Computed values

## V2RuPt (space group C2/m), 99Ru Mössbauer resonance
DFT (r2SCAN) results
isomer shift against Ru metal (Ru): -0.01 mm/s
quadrupole coupling (Ru): -0.17 mm/s
field gradient Vzz (Ru): -2.17 ×10²¹ V/m²
field gradient's asymmetry (Ru): 0.29

## Sc2RuPt3Si4 (space group P-4m2), 99Ru Mössbauer resonance
DFT (r2SCAN) results
isomer shift against Ru metal (Ru): -0.36 mm/s
quadrupole coupling (Ru): 0.04 mm/s
field gradient Vzz (Ru): 0.47 ×10²¹ V/m²
field gradient's asymmetry (Ru): 0.00

## HfTi2Ru (space group P4/mmm), 99Ru Mössbauer resonance
DFT (r2SCAN) results
isomer shift against Ru metal (Ru): 0.04 mm/s
quadrupole coupling (Ru): 0.02 mm/s
field gradient Vzz (Ru): 0.20 ×10²¹ V/m²
field gradient's asymmetry (Ru): 0.00

## Sc2Ru3Sn5 (space group I-43m), 99Ru Mössbauer resonance
DFT (r2SCAN) results
isomer shift against Ru metal (Ru): -0.48 mm/s
quadrupole coupling (Ru): 0.63 mm/s
field gradient Vzz (Ru): 8.16 ×10²¹ V/m²
field gradient's asymmetry (Ru): 0.02

## NbVWRu (space group F-43m), 99Ru Mössbauer resonance
DFT (r2SCAN) results
isomer shift against Ru metal (Ru): 0.07 mm/s
quadrupole coupling (Ru): 0.00 mm/s

## Cs2KRuOF5 (space group I4mm), 99Ru Mössbauer resonance
DFT (r2SCAN) results
isomer shift against Ru metal (Ru): -0.45 mm/s
quadrupole coupling (Ru): 0.46 mm/s
field gradient Vzz (Ru): 5.91 ×10²¹ V/m²
field gradient's asymmetry (Ru): 0.00